According to r2SCAN+U shifted to the HSE06 gap, ZrCoCa2O6 in P21/c has a static index of refraction (electronic only) of 2.36, a clamped-ion dielectric permittivity ε(∞) of 5.59, a n(589 nm) of 2.56, a long-wavelength Δn of 0.020, an optical birefringence at 589 nm of 0.030 and an Abbe number of 7.0. At the r2SCAN+rVV10 shifted to the HSE06 gap level, GdLaH2Cl4 in P-6m2 shows a static index of refraction (electronic only) of 1.88, a clamped-ion dielectric permittivity ε(∞) of 3.55, a n(589 nm) of 1.92, a long-wavelength Δn of 0.115, an optical birefringence at 589 nm of 0.125 and an Abbe number of 40. At the r2SCAN+U shifted to the HSE06 gap level, V4AgO10 in P1 shows a static index of refraction (electronic only) of 2.44, a clamped-ion dielectric permittivity ε(∞) of 5.93, a n(589 nm) of 2.96, a long-wavelength Δn of 0.125, an optical birefringence at 589 nm of 1.779 and a lowest photon energy with direct absorption coefficient α_dir ≥ 1 μm⁻¹ of 1.58 eV. According to r2SCAN+rVV10 shifted to the HSE06 gap, Na2ZnGeBr6 in R3 has a static index of refraction (electronic only) of 1.90, a clamped-ion dielectric permittivity ε(∞) of 3.60, a n(589 nm) of 1.96, a long-wavelength Δn of 0.098, an optical birefringence at 589 nm of 0.107 and an Abbe number of 20. At the r2SCAN shifted to the HSE06 gap level, PaLi7Se6 in R3 shows a static index of refraction (electronic only) of 2.24, a clamped-ion dielectric permittivity ε(∞) of 5.01, a n(589 nm) of 2.39, a long-wavelength Δn of 0.049, an optical birefringence at 589 nm of 0.064 and an Abbe number of 9.4. At the r2SCAN shifted to the HSE06 gap+SOC level, C26H22Bi2Br6S4 in P-1 shows a static index of refraction (electronic only) of 2.18, a clamped-ion dielectric permittivity ε(∞) of 4.74, a n(589 nm) of 2.56, a long-wavelength Δn of 0.593, an optical birefringence at 589 nm of 1.087 and a lowest photon energy with direct absorption coefficient α_dir ≥ 1 μm⁻¹ of 2.21 eV. According to r2SCAN shifted to the HSE06 gap, Li3B5O10H2 in P41212 has a static index of refraction (electronic only) of 1.56, a clamped-ion dielectric permittivity ε(∞) of 2.43, a n(589 nm) of 1.57, a long-wavelength Δn of 0.002, an optical birefringence at 589 nm of 0.002 and an Abbe number of 93. According to r2SCAN shifted to the HSE06 gap, Pb4RhSb3O13 in R3m has a static index of refraction (electronic only) of 2.31, a clamped-ion dielectric permittivity ε(∞) of 5.35, a n(589 nm) of 2.43, a long-wavelength Δn of 0.024, an optical birefringence at 589 nm of 0.039 and a lowest photon energy with direct absorption coefficient α_dir ≥ 1 μm⁻¹ of 2.74 eV. At the r2SCAN+rVV10 shifted to the HSE06 gap level, PbNa2GeCl6 in R3 shows a static index of refraction (electronic only) of 1.90, a clamped-ion dielectric permittivity ε(∞) of 3.60, a n(589 nm) of 1.96, a long-wavelength Δn of 0.006, an optical birefringence at 589 nm of 0.008 and an Abbe number of 20. At the r2SCAN+rVV10 shifted to the HSE06 gap level, SrIBr2 in C2/m shows a static index of refraction (electronic only) of 1.86, a clamped-ion dielectric permittivity ε(∞) of 3.45, a n(589 nm) of 1.94, a long-wavelength Δn of 0.453, an optical birefringence at 589 nm of 0.597 and a lowest photon energy with direct absorption coefficient α_dir ≥ 1 μm⁻¹ of 3.16 eV. According to r2SCAN shifted to the HSE06 gap, CsRbSrF4 in I4mm has a static index of refraction (electronic only) of 1.44, a clamped-ion dielectric permittivity ε(∞) of 2.08, a n(589 nm) of 1.45, a long-wavelength Δn of 0.006, an optical birefringence at 589 nm of 0.006 and an Abbe number of 86. At the r2SCAN+U shifted to the HSE06 gap level, Fe2K9O7 in P213 shows a static index of refraction (electronic only) of 1.73, a clamped-ion dielectric permittivity ε(∞) of 2.98, a n(589 nm) of 1.77, an Abbe number of 24, a lowest photon energy with direct absorption coefficient α_dir ≥ 1 μm⁻¹ of 3.57 eV and a theoretical absorption onset energy minus bandgap of 0.49 eV. At the r2SCAN shifted to the HSE06 gap level, YScUO6 in P-31c shows a static index of refraction (electronic only) of 2.03, a clamped-ion dielectric permittivity ε(∞) of 4.13, a n(589 nm) of 2.08, a long-wavelength Δn of 0.151, an optical birefringence at 589 nm of 0.163 and an Abbe number of 30. According to r2SCAN+rVV10 shifted to the HSE06 gap, CuCeCaSe3 in Cmcm has a static index of refraction (electronic only) of 2.46, a clamped-ion dielectric permittivity ε(∞) of 6.03, a n(589 nm) of 2.59, a long-wavelength Δn of 0.056, an optical birefringence at 589 nm of 0.072 and a lowest photon energy with direct absorption coefficient α_dir ≥ 1 μm⁻¹ of 3.36 eV. According to r2SCAN+U shifted to the HSE06 gap, Co2Ti3SbP6O24 in P1 has a static index of refraction (electronic only) of 1.86, a clamped-ion dielectric permittivity ε(∞) of 3.45, a n(589 nm) of 1.91, a long-wavelength Δn of 0.008, an optical birefringence at 589 nm of 0.039 and a lowest photon energy with direct absorption coefficient α_dir ≥ 1 μm⁻¹ of 1.62 eV. According to r2SCAN+rVV10 shifted to the HSE06 gap, ordered Cs0.5Rb0.5OsO4 in C2/m has a static index of refraction (electronic only) of 1.77, a clamped-ion dielectric permittivity ε(∞) of 3.12, a n(589 nm) of 1.63, a long-wavelength Δn of 0.052, an optical birefringence at 589 nm of 0.134 and a lowest photon energy with direct absorption coefficient α_dir ≥ 1 μm⁻¹ of 1.51 eV. At the r2SCAN shifted to the HSE06 gap level, BiYSrBaO6 in P222 shows a static index of refraction (electronic only) of 1.99, a clamped-ion dielectric permittivity ε(∞) of 3.96, a n(589 nm) of 2.04, a long-wavelength Δn of 0.005, an optical birefringence at 589 nm of 0.005 and an Abbe number of 26. At the r2SCAN+U shifted to the HSE06 gap level, Fe8Ba8O21 in P1 shows a static index of refraction (electronic only) of 2.35, a clamped-ion dielectric permittivity ε(∞) of 5.50, a n(589 nm) of 2.89, a long-wavelength Δn of 0.191, an optical birefringence at 589 nm of 0.947 and a lowest photon energy with direct absorption coefficient α_dir ≥ 1 μm⁻¹ of 1.59 eV. According to r2SCAN+U+rVV10 shifted to the HSE06 gap, MnH2I4 in P-1 has a static index of refraction (electronic only) of 2.09, a clamped-ion dielectric permittivity ε(∞) of 4.37, a n(589 nm) of 2.18, a long-wavelength Δn of 0.365, an optical birefringence at 589 nm of 0.433 and an Abbe number of 17. At the r2SCAN+rVV10 shifted to the HSE06 gap level, C12H28O4P2S4 in P-1 shows a static index of refraction (electronic only) of 1.71, a clamped-ion dielectric permittivity ε(∞) of 2.91, a n(589 nm) of 1.74, a long-wavelength Δn of 0.211, an optical birefringence at 589 nm of 0.252 and an Abbe number of 30. According to r2SCAN+rVV10 shifted to the HSE06 gap, ThBiNSe2 in P4/nmm has a static index of refraction (electronic only) of 4.02, a clamped-ion dielectric permittivity ε(∞) of 16.2, a n(589 nm) of 3.43, a long-wavelength Δn of 1.089, an optical birefringence at 589 nm of 0.119 and a lowest photon energy with direct absorption coefficient α_dir ≥ 1 μm⁻¹ of 1.03 eV. At the r2SCAN+U shifted to the HSE06 gap level, UP2O7 in P1 shows a static index of refraction (electronic only) of 1.60, a clamped-ion dielectric permittivity ε(∞) of 2.57, a n(589 nm) of 1.62, a long-wavelength Δn of 0.007, an optical birefringence at 589 nm of 0.008 and an Abbe number of 47. At the r2SCAN+rVV10 shifted to the HSE06 gap level, HfHCl3 in Ima2 shows a static index of refraction (electronic only) of 1.67, a clamped-ion dielectric permittivity ε(∞) of 2.78, a n(589 nm) of 1.70, a long-wavelength Δn of 0.134, an optical birefringence at 589 nm of 0.151 and an Abbe number of 28. According to r2SCAN shifted to the HSE06 gap, RhCuO2 in P63/mmc has a static index of refraction (electronic only) of 2.73, a clamped-ion dielectric permittivity ε(∞) of 7.47, a n(589 nm) of 2.97, a long-wavelength Δn of 0.137, an optical birefringence at 589 nm of 0.141 and a lowest photon energy with direct absorption coefficient α_dir ≥ 1 μm⁻¹ of 3.00 eV. At the r2SCAN shifted to the HSE06 gap level, AuBaSeF in Cmme shows a static index of refraction (electronic only) of 2.38, a clamped-ion dielectric permittivity ε(∞) of 5.67, a n(589 nm) of 2.57, a long-wavelength Δn of 0.192, an optical birefringence at 589 nm of 0.277 and a lowest photon energy with direct absorption coefficient α_dir ≥ 1 μm⁻¹ of 2.42 eV. According to r2SCAN shifted to the HSE06 gap, ordered Cs1.5Na0.5ZnSn in Pm has a static index of refraction (electronic only) of 3.19, a clamped-ion dielectric permittivity ε(∞) of 10.2, a n(589 nm) of 3.13, a long-wavelength Δn of 0.721, an optical birefringence at 589 nm of 0.801 and a lowest photon energy with direct absorption coefficient α_dir ≥ 1 μm⁻¹ of 0.76 eV. According to r2SCAN shifted to the HSE06 gap, GaTlTeO6 in P-31c has a static index of refraction (electronic only) of 2.10, a clamped-ion dielectric permittivity ε(∞) of 4.39, a n(589 nm) of 2.20, a long-wavelength Δn of 0.006, an optical birefringence at 589 nm of 0.042 and a lowest photon energy with direct absorption coefficient α_dir ≥ 1 μm⁻¹ of 2.40 eV. According to r2SCAN shifted to the HSE06 gap, Sc2Ba3O5Se in P4/mmm has a static index of refraction (electronic only) of 2.12, a clamped-ion dielectric permittivity ε(∞) of 4.47, a n(589 nm) of 2.18, a long-wavelength Δn of 0.037, an optical birefringence at 589 nm of 0.047 and an Abbe number of 23. At the r2SCAN shifted to the HSE06 gap level, SnNiLuLi in F-43m shows a static index of refraction (electronic only) of 4.54, a clamped-ion dielectric permittivity ε(∞) of 20.6, a n(589 nm) of 4.72, a lowest photon energy with direct absorption coefficient α_dir ≥ 1 μm⁻¹ of 1.09 eV, a theoretical absorption onset energy minus bandgap of 0.54 eV and a lowest photon energy with direct absorption coefficient α_dir ≥ 10 μm⁻¹ of 1.14 eV. According to r2SCAN+rVV10 shifted to the HSE06 gap, PuAgBr5 in C2/c has a static index of refraction (electronic only) of 2.22, a clamped-ion dielectric permittivity ε(∞) of 4.94, a n(589 nm) of 2.23, a long-wavelength Δn of 0.166, an optical birefringence at 589 nm of 0.170 and a lowest photon energy with direct absorption coefficient α_dir ≥ 1 μm⁻¹ of 1.30 eV. At the r2SCAN shifted to the HSE06 gap level, BiBa2O4 in C2 shows a static index of refraction (electronic only) of 2.52, a clamped-ion dielectric permittivity ε(∞) of 6.34, a long-wavelength Δn of 0.529, an optical birefringence at 589 nm of 1.445, a lowest photon energy with direct absorption coefficient α_dir ≥ 1 μm⁻¹ of 1.38 eV and a theoretical absorption onset energy minus bandgap of 0.70 eV. According to r2SCAN+rVV10 shifted to the HSE06 gap, Hg3RbCl7 in C2/m has a static index of refraction (electronic only) of 1.92, a clamped-ion dielectric permittivity ε(∞) of 3.68, a n(589 nm) of 1.97, a long-wavelength Δn of 0.294, an optical birefringence at 589 nm of 0.327 and an Abbe number of 23.